TiAl₂ (I4₁/amd, no. 141) by r²SCAN -> elastic shear modulus 90.0 GPa, E-modulus 215 GPa, Poisson ratio (ν) 0.20, mass per unit volume 3.59 g/cm³, bulk modulus under hydrostatic loading 118 GPa, universal anisotropy 0.11; vs measured: density = 3.512 g/cm³ (X-ray density)
CuCo₅O₈ (R3̄m, no. 166) by r²SCAN -> Weiss constant θ -206 K
RbTi₂Cl₇ (P2₁/m, no. 11) by r²SCAN+U+rVV10 -> mh* along b 44 m_0
MgTi₂O₂(PO₄)₂ (P2₁/c, no. 14) by r²SCAN -> number of 3d electrons per titanium atom in filled states 2.0, occupied Ti 3d band center relative to the valence band maximum -3.01 eV, number of 3p electrons per phosphorus atom in filled states 1.0, occupied P 3p band center relative to the valence band maximum -5.27 eV, number of 2p electrons per oxygen atom in filled states 5.0, occupied O 2p band center relative to the valence band maximum -2.66 eV